cubic perovskite CsMgCl3 (Pm-3m) by r²SCAN => wavenumber of the lowest-lying optical phonon at the Brillouin zone centre (negative if imaginary) 85.66 cm-1, average high-frequency dielectric constant 2.858, isotropically averaged refractive index n(λ → ∞) 1.690, refractive index difference ne − no 0.000
ScTe (P6_3/mmc) by PET-OMat-S (machine-learned potential) => wavenumber of the lowest-lying optical phonon at the Brillouin zone centre (negative if imaginary) 72.01 cm-1
YTi2Rh3 (P4/mmm), on the lattice of YHf2Rh3 by r²SCAN => wavenumber of the lowest-lying optical phonon at the Brillouin zone centre (negative if imaginary) 50.77 cm-1
NbIrCu4 (F-43m) by PBEsol => wavenumber of the lowest-lying optical phonon at the Brillouin zone centre (negative if imaginary) 95.98 cm-1
Ir2Ni (P-3m1), uniaxial strain ∥ [11-20]: +2% by r²SCAN => wavenumber of the lowest-lying optical phonon at the Brillouin zone centre (negative if imaginary) 92.14 cm-1
Co2AlSi2 (P-3m1), +3% biaxial strain parallel to (0001) by PBEsol => wavenumber of the lowest-lying optical phonon at the Brillouin zone centre (negative if imaginary) 189.2 cm-1
LiRh2Mg (Fm-3m) by r²SCAN => wavenumber of the lowest-lying optical phonon at the Brillouin zone centre (negative if imaginary) 112.3 cm-1
CaH4Se2Br2 (C2/m) by PBEsol => wavenumber of the lowest-lying optical phonon at the Brillouin zone centre (negative if imaginary) -221.9 cm-1, average high-frequency dielectric constant 3.453, isotropically averaged refractive index n(λ → ∞) 1.858
TiZrMo2Si2 (I4mm) by MACE-MPA-0 (machine-learned potential) => wavenumber of the lowest-lying optical phonon at the Brillouin zone centre (negative if imaginary) 115.1 cm-1
Pt5Al (P4/mmm) by HSE06 => wavenumber of the lowest-lying optical phonon at the Brillouin zone centre (negative if imaginary) 50.88 cm-1
AgO (P4_2/mmc) by PET-OMAD-S (machine-learned potential) => wavenumber of the lowest-lying optical phonon at the Brillouin zone centre (negative if imaginary) 114.0 cm-1
SrRhGa (P4/nmm), +1.5% biaxial strain parallel to (001) by r²SCAN => wavenumber of the lowest-lying optical phonon at the Brillouin zone centre (negative if imaginary) 92.70 cm-1